First-principles data

With r2SCAN, we obtain for Ca2LaNiPt8 [R-3m] a magnitude of the spin contribution to the nickel magnetic moment in the presence of SOC of 0.03 μ_B. With r2SCAN, we obtain for Rb3Pu2O7 [I4/mmm, No. 139] a magnitude of the spin contribution to the plutonium magnetic moment in the presence of SOC of 2.21 μ_B. Calculations on K2NaUBr8 [P2/m, No. 10] with r²SCAN+U yield a magnitude of the spin contribution to the uranium magnetic moment in the presence of SOC of 1.14 μ_B and a net spin moment with SOC of 0.94 μB per formula unit. Calculations on MnPd4Pt4 [I4/mmm, No. 139] with r2SCAN yield a magnitude of the spin contribution to the manganese magnetic moment in the presence of SOC of 4.05 μ_B, a magnitude of the spin contribution to the palladium magnetic moment in the presence of SOC of 0.24 μ_B, a magnitude of the spin contribution to the platinum magnetic moment in the presence of SOC of 0.22 μ_B and a net spin moment with SOC of 5.87 μB per formula unit. Calculations on Na2Ca3PuS6 [C2/m, No. 12] with r2SCAN yield a magnitude of the spin contribution to the plutonium magnetic moment in the presence of SOC of 3.80 μ_B and a net spin moment with SOC of 3.85 μB per formula unit. With r²SCAN+U, we obtain for Ra2YV3O8 [Cmmm, No. 65] a magnitude of the spin contribution to the vanadium magnetic moment in the presence of SOC of 1.41 μ_B. Calculations on LaCm(PO4)2 [I-4m2, No. 119] with r2SCAN yield a magnitude of the Cm spin magnetic moment with spin-orbit coupling of 6.34 μ_B and a net spin moment with SOC of 6.84 μB per formula unit. Calculations on Sr2CmRuO6 [P21/c] with r2SCAN yield a magnitude of the Cm spin magnetic moment with spin-orbit coupling of 5.95 μ_B, a magnitude of the spin contribution to the ruthenium magnetic moment in the presence of SOC of 1.51 μ_B and a net spin moment with SOC of 3.83 μB per formula unit. With r2SCAN, we obtain for VRhPt2 [Ama2, No. 40] a magnitude of the spin contribution to the vanadium magnetic moment in the presence of SOC of 0.85 μ_B, a magnitude of the spin contribution to the rhodium magnetic moment in the presence of SOC of 0.42 μ_B, a magnitude of the spin contribution to the platinum magnetic moment in the presence of SOC of 0.13 μ_B and a net spin moment with SOC of 0.25 μB per formula unit. Calculations on SrMn4Cm3O12 [Pm, No. 6] with r²SCAN+U yield a magnitude of the spin contribution to the manganese magnetic moment in the presence of SOC of 3.31 μ_B, a magnitude of the Cm spin magnetic moment with spin-orbit coupling of 6.24 μ_B and a net spin moment with SOC of 5.51 μB per formula unit. Calculations on PbNiPdO4 [Imma] with r²SCAN+U yield a magnitude of the spin contribution to the nickel magnetic moment in the presence of SOC of 1.70 μ_B. With r2SCAN, we obtain for Ba2PuO2(PO4)2 [C2/m, No. 12] a magnitude of the spin contribution to the plutonium magnetic moment in the presence of SOC of 1.55 μ_B and a net spin moment with SOC of 1.92 μB per formula unit. Calculations on Y4FeBi [C2/c, No. 15] with r2SCAN yield a magnitude of the spin contribution to the yttrium magnetic moment in the presence of SOC of 0.28 μ_B and a magnitude of the spin contribution to the iron magnetic moment in the presence of SOC of 2.54 μ_B. With r2SCAN, we obtain for Hf2ZrGa2 [P4/mbm, No. 127] a magnitude of the spin contribution to the zirconium magnetic moment in the presence of SOC of 0.47 μ_B. Calculations on NaLiWCl6 [P-31c, No. 163] with r²SCAN+U yield a magnitude of the spin contribution to the tungsten magnetic moment in the presence of SOC of 1.23 μ_B. Calculations on Sc2CoSn2 [C2/m, No. 12] with r2SCAN yield a magnitude of the spin contribution to the scandium magnetic moment in the presence of SOC of 0.12 μ_B and a magnitude of the spin contribution to the cobalt magnetic moment in the presence of SOC of 0.92 μ_B. Calculations on La2Co2Te [P63/mmc] with r2SCAN yield a magnitude of the spin contribution to the lanthanum magnetic moment in the presence of SOC of 0.16 μ_B, a magnitude of the spin contribution to the cobalt magnetic moment in the presence of SOC of 1.75 μ_B and a net spin moment with SOC of 2.33 μB per formula unit. With r²SCAN+U, we obtain for CaWF6 [R-3, No. 148] a magnitude of the spin contribution to the tungsten magnetic moment in the presence of SOC of 0.93 μ_B and a net spin moment with SOC of 1.93 μB per formula unit. Calculations on AgHg2TcF6 [P2/m, No. 10] with r2SCAN yield a magnitude of the spin contribution to the technetium magnetic moment in the presence of SOC of 1.66 μ_B and a net spin moment with SOC of 2.98 μB per formula unit. Calculations on K2U2HfSe6 [C2/m, No. 12] with r²SCAN+rVV10 yield a magnitude of the spin contribution to the uranium magnetic moment in the presence of SOC of 2.43 μ_B, a magnitude of the spin contribution to the hafnium magnetic moment in the presence of SOC of 0.15 μ_B and a net spin moment with SOC of 5.78 μB per formula unit. With r²SCAN+rVV10, we obtain for CrPoCl [Pmmn, No. 59] a magnitude of the spin contribution to the chromium magnetic moment in the presence of SOC of 3.20 μ_B. Calculations on AgReCl4 [P-1, No. 2] with r²SCAN+rVV10 yield a magnitude of the spin contribution to the rhenium magnetic moment in the presence of SOC of 0.60 μ_B. With r2SCAN, we obtain for CaGdPt2 [P4/mmm, No. 123] a magnitude of the spin contribution to the gadolinium magnetic moment in the presence of SOC of 7.02 μ_B. Calculations on YbRh6P4 [P-6, No. 174] with r2SCAN yield a magnitude of the spin contribution to the ytterbium magnetic moment in the presence of SOC of 0.20 μ_B. With r2SCAN, we obtain for TiFe2Ir [P4/mmm, No. 123] a magnitude of the spin contribution to the titanium magnetic moment in the presence of SOC of 0.56 μ_B, a magnitude of the spin contribution to the iron magnetic moment in the presence of SOC of 2.77 μ_B, a magnitude of the spin contribution to the iridium magnetic moment in the presence of SOC of 0.29 μ_B and a net spin moment with SOC of 4.84 μB per formula unit. With r2SCAN, we obtain for Ba2HfTcO6 [Fm-3m, No. 225] a magnitude of the spin contribution to the technetium magnetic moment in the presence of SOC of 1.66 μ_B. Calculations on Ni3Pt [Pmm2, No. 25] with r2SCAN yield a magnitude of the spin contribution to the platinum magnetic moment in the presence of SOC of 0.35 μ_B and a net spin moment with SOC of 2.64 μB per formula unit.